compound & space group & theory & result \\
\hline
SrBiF$_5$ & Immm & r²SCAN & volume of the unit cell (Z = 2) 296.5 Å³ \\
YZr$_3$ & Pmm2 & rMS-RPBEl & volume of the unit cell 101.6 Å³; number of atoms in the cell 4 \\
Pb$_3$Sn$_2$S$_3$Se$_2$ & I4mm & r²SCAN+rVV10 & unit-cell volume 534.6 Å³; number of formula units Z 2; volume per atom 26.73 Å³ \\
MgPtAs2 & R3m & PET-OMat-S (machine-learned potential) & cell volume V (hexagonal axes) 293.8 Å³; number of formula units Z 3; volume per atom 24.48 Å³ \\